Compound & Space group & Case & Theory & Remark & Result \\
\hline
tetragonal Pt$_{9}$FeZr$_{2}$ & P4/mmm & zirconium-site tungsten (W$_{\mathrm{Zr}}$), 1 out of 4 & TM & not the ground state; doubtful: it includes the strain energy of another functional's geometry & substitution energy 3.52 eV \\
monoclinic BiPt$_{2}$BaAs & P2$_{1}$/m & - & r2SCAN meta-GGA & - & interband ε2 (3 eV) 9.0; interband ε2 (5 eV) 7.8 \\
hexagonal In$_{9}$Ir$_{2}$Ba & P6/mmm & - & r2SCAN meta-GGA & - & states at Fermi level with spin-orbit coupling 0.16 per eV per atom \\
orthorhombic HfScCuS$_{4}$ & Imma & p-type conduction & r²SCAN + spin-orbit coupling & The undoped crystal's own electrons and holes change the coefficient by 10 μV/K or more up to 10¹⁸ per cm³ at 300 K, up to 10¹⁹ at 600 K and up to 10²⁰ at 900 K, and the second set's often at heavier doping and lower temperature too. Those values, of which some even have their sign reversed, hang on the gap, and on giving electrons and holes the same relaxation time. r2SCAN usually makes a gap too narrow. HSE06 gives these bands a gap of 0.89 eV & Seebeck coefficient at 300 K (doping 1e+18 per cm³) 397 μV/K; Seebeck coefficient at 300 K (doping 1e+19 per cm³) 319 μV/K; Seebeck coefficient at 300 K (doping 1e+20 per cm³) 163 μV/K; Seebeck coefficient at 300 K (doping 1e+21 per cm³) 51 μV/K \\
PdO2 & Pnnm & - & HSE06 hybrid DFT & - & computed band gap 1.40 eV \\
rhombohedral Ga$_{4}$IrNi$_{2}$Sr & R-3m & - & r2SCAN meta-GGA & - & electrons per atom (filled shells, Ga 4p) 2.4; band centre from the Fermi level (filled shells, Ga 4p) -3.52 eV \\
tetragonal PH$_{4}$Br & P4/nmm & strained +3% in shear between [100] and [001] & r²SCAN+D3(BJ) & - & lowest optical phonon at the zone centre (negative if imaginary) 62.17 cm⁻¹ \\
rhombohedral Fe$_{2}$C$_{3}$O$_{9}$ & R3 & - & r²SCAN+U & - & electron density of states mass 21 m_e; effective density of conduction states at 300 K 2.5e+21 per cm³; distance to the next conduction band of its spin 0.02 eV; hole mass 36 m_e; hole density of states mass 19 m_e; effective density of valence states at 300 K 2.1e+21 per cm³ \\
1T-PdSe$_{2}$ & - & strained +0.75% in shear between [0001] and [1-100] & DFT (PBEsol) & - & lowest optical phonon at the zone centre (negative if imaginary) 110.5 cm⁻¹ \\
Ba2AsI & R-3m & - & r²SCAN0 & - & computed smallest direct gap 2.706 eV \\
rhombohedral CuMgBa$_{2}$ & R3m & - & r2SCAN meta-GGA & - & energy of formation 0.03 eV per atom \\
Ba2Ni3O8 & C2/m & electrons & r²SCAN+U + spin-orbit coupling & The undoped crystal's own electrons and holes change the coefficient by 10 μV/K or more up to 10¹⁸ per cm³ at 600 K and up to 10¹⁹ at 900 K, and the second set's often at heavier doping and lower temperature too. Those values hang on the gap, and on giving electrons and holes the same relaxation time. HSE06 gives these bands a gap of 2.23 eV & highest power factor over relaxation time (300 K) 13 ×10¹⁰ W/(m K² s); highest power factor over relaxation time (600 K) 24 ×10¹⁰ W/(m K² s); highest power factor over relaxation time (900 K) 27 ×10¹⁰ W/(m K² s) \\